crystal  symmetry  functional  result
RuNiPt2  Fm-3m  PET-OMat-S (machine-learned potential)  conventional cell volume 231.0 Å³; number of formula units Z 4
TaZn6Al  P4/mmm  LDA  conventional cell volume (8 atoms) 112.8 Å³; volume per atom 14.10 Å³
PtNi2Ge4  R-3m  MACE-MPA-0 (machine-learned potential)  conventional cell volume (hexagonal axes, 21 atoms) 331.1 Å³; volume per atom 15.77 Å³
CdIn4P4Se  R3m  HSEsol  conventional cell volume (hexagonal axes, Z = 3) 766.8 Å³; volume per atom 25.56 Å³
Na2AlCoO4  P2/m  r²SCAN  conventional cell volume 74.48 Å³; number of formula units Z 1
Fe2CoAl  Pmmm  r²SCAN  conventional cell volume (4 atoms) 47.16 Å³
Ba2Sn3PbTe6  Cm  PET-MAD-S 1.6 (machine-learned potential)  conventional cell volume 877.6 Å³; number of atoms in the cell 24
CaHgO2  R-3m  r²SCAN  conventional cell volume (hexagonal axes, Z = 3) 206.8 Å³